Simulation summary

HfSnS3 in Pnma, interstitial Hf | r2SCAN+rVV10 with HSE06 band edges (remark: further charges may be stable) | N_unpaired (q = +4) 0.00 | N_unpaired (q = +3) 1 | N_unpaired (q = +1) 1
3R-MoTe₂, vacancy on the Mo sublattice | r2SCAN+rVV10 with HSE06 band edges (remark: further charges may be stable) | N_unpaired (q = +1) 3 | N_unpaired (q = 0) 2 | N_unpaired (q = -1) 1 | N_unpaired (q = -2) 2 | N_unpaired (q = -3) 1